Simulation summary

[r2SCAN meta-GGA] tetragonal CuGa₃As₂Te₂ in P4̄m2, no. 115: r2SCAN Eg w/o SOC = 0.42 eV
[r2SCAN meta-GGA] CaSi/Ga₂AsSb (110) Schottky contact: energy per unit interface area = -0.10 J/m2
[r2SCAN meta-GGA] HfTa3Co2 in Fmm2: reflectance at 450 nm = 56 %, reflectance at 550 nm = 58 %, reflectance at 633 nm = 61 %, reflectance at 650 nm = 61 %
[a dielectric-dependent hybrid + spin-orbit coupling] junction between AgNbO₃ and K₀.₅Ag₀.₅TaO₃, coherently strained to (001)-oriented K₀.₅Ag₀.₅TaO₃: hole barrier from AgNbO₃ into K₀.₅Ag₀.₅TaO₃ = 0.561 eV, calculated energy gap of AgNbO₃ = 2.267 eV, calculated energy gap of K₀.₅Ag₀.₅TaO₃ = 3.584 eV
[B1WC] HfOHI in R-3m: calculated lowest direct band-gap energy E_dir = 3.551 eV
[r2SCAN+rVV10] monoclinic ordered TlI₀.₇₅Cl₀.₂₅ in Cm, no. 8: heat of formation = -0.97 eV atom⁻¹
[r2SCAN+rVV10] Cd3GeI8 in R-3m, -0.5% biaxial strain in the (0001) plane: perpendicular strain ε⊥ along the (0001) normal = 0.365 %
[HSE06 + spin-orbit coupling] In2Te3 in Imm2, electrons: largest ratio of power factor to scattering time at room temperature with a thermopower of at least 100 μV/K in magnitude = 1.3 ×10¹⁰ W/(m K² s), largest ratio of power factor to scattering time at 600 K with a thermopower of at least 100 μV/K in magnitude = 43 ×10¹⁰ W/(m K² s)
[r2SCAN meta-GGA] ScPd6Sn in Fm-3m, (100) surface: surface energy per unit area = 1.67 J/m2
[r2SCAN+U] tetragonal magnesium indium chromium oxide (MgInCrO₄) in P4₁22, no. 91: rms vibrational amplitude of magnesium along a single axis at T = 298 K = 0.071 angstrom, rms vibrational amplitude of indium along a single axis at T = 298 K = 0.065 angstrom, rms vibrational amplitude of chromium along a single axis at T = 298 K = 0.058 angstrom, rms vibrational amplitude of oxygen along a single axis at T = 298 K = 0.072 angstrom
[r2SCAN meta-GGA] Al5SiP4 in R3m: bulk modulus B = 84 GPa
[r2SCAN meta-GGA] CoAuIn3 in P3m1, at 6 GPa: V/N = 18.6 A^3/atom
[r2SCAN meta-GGA] orthorhombic Pt₅Zn₂Al intermetallic in Pbam, no. 55: partial DOS of Pt 5d states at EF per eV and Pt atom = 0.44, partial DOS of Zn 3d states at EF per eV and Zn atom = 0.011, partial DOS of Al 3p states at EF per eV and Al atom = 0.25
[r2SCAN meta-GGA] tetragonal La₅Zn₂Al intermetallic in I4/mcm, no. 140: average volume of lanthanum atoms by Bader partitioning = 28.8 Å³, average volume of zinc atoms by Bader partitioning = 28.9 Å³, average volume of aluminum atoms by Bader partitioning = 36.4 Å³
[r2SCAN+rVV10] monoclinic YInGeS₄ in P2₁, no. 4: bulk modulus B = 28 GPa
[r2SCAN meta-GGA] BaLa2TeO7 in P21/c: shear modulus = 53.6 GPa, elastic modulus = 135 GPa, Poisson's ratio = 0.26, calculated density = 6.67 g cm⁻³, inverse volume compressibility = 91.0 GPa, A^U = 0.30
[r2SCAN meta-GGA] tetragonal SrAg₉Al₂ intermetallic in I4₁/amd, no. 141: real part of the dielectric function at 633 nm = -18, imaginary part of the dielectric constant at a wavelength of 633 nm = 6.4
[r2SCAN meta-GGA] monoclinic Pr₂Co₂Al intermetallic in C2/c, no. 15: second-order elastic constant C44 = 23.4 GPa, second-order elastic constant C55 = 26.7 GPa, second-order elastic constant C66 = 26.6 GPa, second-order elastic constant C15 = -6.8 GPa, second-order elastic constant C25 = -5.1 GPa, second-order elastic constant C35 = -3.2 GPa
[r2SCAN meta-GGA] NaSn3P3 in Pmc21: heat of formation = -0.21 eV atom⁻¹
[DFT (PBEsol)] Sr2Rh3Sn in R-3m, neutral Sn-on-Rh antisite, 24-atom cell: density of states within about 0.4 eV of the Fermi energy = 0.569 states/eV per atom
[r2SCAN+rVV10] monoclinic BaAg₂SiSe₂S₂ in C2, no. 5: second-order elastic constant C46 = -0.5 GPa
[DFT (PBEsol)] cubic HfCo₂In intermetallic in Fm3̄m, no. 225: density of states within about 0.2 eV of the Fermi energy = 0.417 states/eV per atom, average electron speed at the Fermi level = 3.861 10⁵ m/s, spin polarisation near the Fermi level = 64.29 %, maximum site-projected spin moment = 0.608 Bohr magnetons
[r2SCAN meta-GGA] monoclinic WMo₅ intermetallic in C2/m, no. 12: average volume of tungsten atoms by Bader partitioning = 16.8 Å³, average volume of molybdenum atoms by Bader partitioning = 15.5 Å³
[r2SCAN+rVV10 with HSE06 band edges] rhombohedral CdAlSbTe in R3m, no. 160, Sb-site vacancy, at the defect's most favorable μ limit (remark: further charges may be stable): formation energy at the VBM for charge state +3 = 2.11 eV, formation energy at the VBM for charge state +2 = 2.58 eV, formation energy at the VBM for charge state +1 = 2.31 eV, formation energy at the VBM for charge state 0 = 2.81 eV, formation energy at the VBM for charge state -1 = 3.47 eV, formation energy at the VBM for charge state -2 = 4.53 eV